Simulation summary

Crystal  Symmetry  Functional  Remark  Result
orthorhombic KMgH2(BH4)  Cmcm, No. 63  DFT-r2SCAN  -  volume of the conventional unit cell 439.2 Å³; number of formula units Z 4
hexagonal BaPtAs  P-6m2, No. 187  DFT-r2SCAN  -  volume of the conventional unit cell (Z = 1) 78.21 Å³; volume per atom 26.07 Å³
Ni7Cd  Fm-3m  DFT-r2SCAN  doubtful  volume of the conventional unit cell 371.0 Å³; number of atoms in the cell 32
BaPbBiTaO6  Cm  DFT-PBEsol  -  volume of the conventional unit cell (Z = 2) 305.3 Å³
orthorhombic RuW12Mo11O48  Cmmm, No. 65  r2SCAN+U  -  volume of the conventional unit cell 1689 Å³; number of formula units Z 2
hexagonal HfN (hafnium nitride)  P63/mmc, No. 194  SevenNet-0 (machine-learned potential)  -  volume of the conventional unit cell 46.79 Å³; number of formula units Z 2
CuAu-ordered GaAlAs2  P-4m2, No. 115  GFN1-xTB (tight binding)  -  volume of the conventional unit cell 91.21 Å³; number of atoms in the cell 4
orthorhombic Fe4Pd3Pt  C222, No. 21  DFT-r2SCAN  -  volume of the conventional unit cell 220.9 Å³; number of formula units Z 2; volume per atom 13.80 Å³
orthorhombic AuSO4 (gold(II) sulfate)  Pbca, No. 61  r2SCAN+rVV10  -  volume of the conventional unit cell (Z = 8) 691.7 Å³; volume per atom 14.41 Å³
monoclinic Y6In2GaP3  C2/m, No. 12  DFT-PBEsol  -  volume of the conventional unit cell (Z = 2) 591.2 Å³; volume per atom 24.63 Å³
monoclinic Nb2Pt2Ag5Pd3  Cm, No. 8  r2SCAN+rVV10+SOC  -  volume of the conventional unit cell 383.2 Å³; number of atoms in the cell 24
tetragonal Ag4Pd4Ge  I4/mmm, No. 139  HISS  -  volume of the conventional unit cell 291.1 Å³; number of formula units Z 2